DFT results

1. PmPt2B2C [I4/mmm]: r²SCAN conventional cell volume (12 atoms) 157.6 Å³
2. cubic cadmium titanate: PBEsol conventional cell volume 56.64 Å³, number of formula units Z 1, volume per atom 11.33 Å³
3. zinc carbide Zn4C [Pm-3m]: PET-OMAD-S (machine-learned potential) conventional cell volume (Z = 1) 68.69 Å³
4. tantalum tungsten oxide Ta2WO7 [P2_1/c]: r2SCAN+rVV10 conventional cell volume 469.2 Å³, number of formula units Z 4
5. tetragonal CsAuBr3 perovskite: MACE-MPA-0 (machine-learned potential) conventional cell volume (20 atoms) 758.4 Å³
6. Ce2CmN3 [Immm]: r²SCAN conventional cell volume 194.9 Å³, number of atoms in the cell 12
7. TiTa(PO4)3 [R-3]: r²SCAN conventional cell volume (hexagonal axes, Z = 6) 1417 Å³
8. Sc2Se2S [C2/m]: r²SCAN conventional cell volume (20 atoms) 462.8 Å³
9. neodymium(III) telluride [Pnma]: rev-vdW-DF2 conventional cell volume (Z = 4) 644.8 Å³
10. calcium silver hafnium fluoride Ca3AgHf3F20 [P6_3/m]: r2SCAN0 conventional cell volume 810.0 Å³, number of formula units Z 2
11. Ag6SbBr12 [R-3]: r2SCAN+rVV10 conventional cell volume (hexagonal axes) 1581 Å³, number of formula units Z 3
12. Mn2SiO5 [I41/a]: r²SCAN conventional cell volume 353.0 Å³, number of atoms in the cell 32
13. MoRu [R-3m]: PBEsol conventional cell volume (hexagonal axes) 86.19 Å³, number of atoms in the cell 6
14. CaPd2P4 [I4/mmm]: BEEF-vdW conventional cell volume 274.2 Å³, number of formula units Z 2
15. Si3C [P6_3mc]: HSE06 conventional cell volume (8 atoms) 117.4 Å³, volume per atom 14.68 Å³
16. CsCl-type cesium iodide: SCAN conventional cell volume 97.40 Å³, number of formula units Z 1
17. K3Bi3Te2SSe3 [Cm]: optB88-vdW conventional cell volume 782.4 Å³, number of formula units Z 2, volume per atom 32.60 Å³
18. yttrium chromite [R-3c]: PBE conventional cell volume (hexagonal axes) 332.4 Å³, number of formula units Z 6
19. Cu2TeI6 [R-3]: PET-OMat-S+D3(BJ) (machine-learned potential) conventional cell volume (hexagonal axes, 27 atoms) 912.4 Å³, volume per atom 33.79 Å³
20. lutetium scandium sulfide LuSc2S3 [P-3m1]: PBEsol conventional cell volume 105.7 Å³, number of atoms in the cell 6
21. Ni5Pt6In intermetallic [P2/m]: r²SCAN conventional cell volume (12 atoms) 166.6 Å³
22. lead tin selenide PbSnSe2 [R-3m]: PBE conventional cell volume (hexagonal axes) 347.2 Å³, number of formula units Z 3, volume per atom 28.93 Å³
23. ordered Ge0.25Sn0.5Si0.25O2 [P2/m]: PBEsol conventional cell volume 124.2 Å³, number of atoms in the cell 12
24. AlGa2As2Sb [P1]: PET-OMat-S+D3(BJ) (machine-learned potential) conventional cell volume (12 atoms) 297.5 Å³